At the HSE06 level, CaTiN2 (R-3m) shows a theoretical bandgap of 0.85 eV.

According to TASK, C₆H₆O₇ (P2₁2₁2₁) has a mh* (harmonic average over directions) of 7.711 m₀.

According to r2SCAN+rVV10, CuCs₂Br₂Cl₂ (Cmce) has a volume magnetization μ0M of 0.051 T.

At the r2SCAN+rVV10 level, C₉H₄BrN₃S₂ (P2₁/c) shows a C–H nearest-neighbor distance of 1.08 angstrom, a C–N nearest-neighbor distance of 1.33 angstrom, a nearest-neighbour spacing d(C–C) of 1.37 angstrom, a N–S nearest-neighbor distance of 1.61 angstrom, a C–S nearest-neighbor distance of 1.70 angstrom and a C–Br nearest-neighbor distance of 1.88 angstrom.

At the r2SCAN+rVV10 level, YbNaRb₂Br₆ (Fm3̄m) shows an E_above_hull of 14 meV atom⁻¹, an atomization energy per atom of 3.32 eV/atom, a mass density of 4.15 g/cm3 and an E_form (SOC) of -1.935 eV/atom.

According to PBEsol, GaInSb₂ (P3m1) has a lowest zone-center optical phonon frequency (negative if imaginary) of 24.17 cm^-1, a mean phonon thermal conductivity κph at a temperature of 300 K of 8.659 W/(m K), a κL perpendicular to c at 300 K of 9.489 W/(m K) and a mean phonon thermal conductivity κph at 300 K, excluding phonon-isotope scattering of 8.728 W/(m K). Measurements on Ga0.5In0.5Sb (alloy, F-43m) find a thermal conductivity of 0.053 W/(cm K) (polycrystal, 300 K).

According to a learned potential, Reuss's bound at 300 K, on a structure that the potential relaxed and DFT didn't, MgNi2Sb (Fm-3m) has a Reuss bulk modulus at 300 K from a machine-learning interatomic potential of 115.0 GPa.

According to r2SCAN+rVV10 with HSE06 band edges, Sc vacancy in AgScP2S6 (P-31c) (in the growth that favours it most) (remark: further charges may be stable) has a defect formation energy E^f for a mid-gap Fermi level of 1.13 eV.

According to HSE06, the MgCu₂SiTeSe₃(001) surface (Cm) (terminated by a half-occupied layer of Cu over 2 Se, from the bulk band edges) has a surface IP of 5.28 eV.

At the r2SCAN level, RhHf₃ (P4/mmm) shows an ωp of 4.20 eV, a √⟨v_F²⟩ of 3.73 ×10⁵ m/s, a ρ0λ product of 11.1 ×10⁻¹⁶ Ω m², a minimum plasma frequency of 3.93 eV, a largest principal value of ωp of 4.33 eV and a ρ × λ (best axis) of 10.6 ×10⁻¹⁶ Ω m².

According to r2SCAN, CuIrLa₂ (Amm2) has an unscreened intraband plasma energy of 4.60 eV, a lowest unscreened intraband plasma energy over electric-field directions of 3.94 eV, a lowest plasmon excitation energy of 10.49 eV, a total solar absorptance of an opaque surface of 43 %, a fraction of daylight transmitted by a 10-nm-thick film of 24 % and a hyperbolic window width of 0.00 eV.

At the r2SCAN+rVV10 level, Rb3As2 (C2/c) shows an As 4s contribution to N(EF) in states per eV per As atom of 0.005 and an As 4p contribution to N(EF) in states per eV per As atom of 1.46.

According to r2SCAN, Au₂LaO₄ (C2/c) (at 600 kelvin) has an upper cut-off frequency enclosing 50% of the integrated spectral thermal conductivity κ(ω) for 100 nm grains of 58 cm^-1 and an upper cut-off frequency enclosing 90% of the integrated spectral thermal conductivity κ(ω) for 100 nm grains of 125 cm^-1.

According to r2SCAN+rVV10, BaHfCl6 (C2/c) has a theoretical Eg (direct) of 4.33 eV and a bandgap calculated with spin–orbit coupling (SOC) of 4.27 eV.

According to HSEsol, Ge4Si3 (R3m) has a theoretical smallest direct gap of 1.283 eV.

At the r2SCAN + SOC level, rock-salt YAs (Fm3̄m) (remark: The undoped crystal's own electrons and holes change the coefficient by 10 μV/K or more up to 10²⁰ per cm³ at 300 K, up to 10²⁰ at 600 K and up to 10²¹ at 900 K, and the second set's often at heavier doping and lower temperature too. Those values, of which some even have their sign reversed, hang on the overlap, and on giving electrons and holes the same relaxation time. r2SCAN can close a real gap. HSE06 gives these bands no gap) shows a S (undoped, τ ∝ 1/DOS, 300 K) of -8 uV/K, a S (undoped, τ ∝ 1/DOS, 600 K) of -14 uV/K and a S (undoped, τ ∝ 1/DOS, 900 K) of -16 uV/K.

At the r2SCAN level, InCa₃H₂ (Cmcm) shows a resistivity × MFP, worst axis of 78.5 ×10⁻¹⁶ Ω m² and a transport spin polarisation of -82 %.

At the r2SCAN level, Ni₁₅Fe₄Ge (P4/mmm) shows an elastic shear modulus of 103 GPa and a Young modulus of 265 GPa.

According to r2SCAN+rVV10, YCsGeS₄ (P2₁/m) has an E_form of -1.50 eV/atom.

At the PET-MAD-S 1.6 (machine-learned potential) level, Mo₂Sb₃ (C2/m) shows a bulk modulus B of 61 GPa.

At the r2SCAN+rVV10 with HSE06 band edges level, Pm-3m RuAl(111) on P-3m1 SnS2(0001) (remark: this method failed a lab check: a barrier's change between two metals on one substrate) shows a Schottky barrier height for electrons of 0.14 eV and a Schottky barrier height for holes of 2.14 eV.

According to r2SCAN+U+rVV10, SnMnMg₂O₆ (P1̄) has a maximum local moment m_max of 2.62 μB, a volume magnetization μ0M of 0.00 T and an E(lowest non-FM order) − E(FM) of -1 meV per magnetic atom.

According to r2SCAN+rVV10, Lu₂Cs₃Cl₉ (R3̄c) (at 300 kelvin) has an upper cut-off frequency enclosing 50% of the integrated spectral thermal conductivity κ(ω) for 100 nm grains of 25 cm^-1 and an upper cut-off frequency enclosing 90% of the integrated spectral thermal conductivity κ(ω) for 100 nm grains of 84 cm^-1.

At the r2SCAN level, GaNi₂Nd₂ (Immm) shows a net spin moment of 1.31 μB per atom.